- CaAg2RuF8 in P2/m: r2SCAN net spin moment 0.00 μB per atom
- orthorhombic CV2: vdW-DF-C09 N(E) within ~0.4 eV of E_F 0.656 states/eV per atom
- Hf2FeNiBi2 in I-42d: r2SCAN rms vibrational amplitude of hafnium along a single axis at T = 0 K 0.030 Å, rms vibrational amplitude of iron along a single axis at T = 0 K 0.038 Å, rms vibrational amplitude of nickel along a single axis at T = 0 K 0.040 Å, rms vibrational amplitude of bismuth along a single axis at T = 0 K 0.028 Å
- MgAg2Ge in P4/mmm: r2SCAN ε″ (interband, 3 eV) 9.2, ε″ (interband, 5 eV) 4.5
- ordered Mg0.75Zn0.25O in Pm-3m, Al substituting for Mg: HSE06 (+1/0) CTL above the VBM 4.17 eV, (+1/0) CTL below the CBM 0.03 eV
- Fm-3m CeO2(111) on R-3m Th3N4(0001): r2SCAN+rVV10 work of separation per unit area 2.50 J/m^2, shortest distance across the interface 2.31 Å, interface dipole Δ 0.38 eV
- CaAgBiTe3 in P21/m: r2SCAN+rVV10 elastic modulus c46 -0.1 GPa
- Ba4CrTa3O12 in Im-3m: r2SCAN+U volume 13.4 Å³ per atom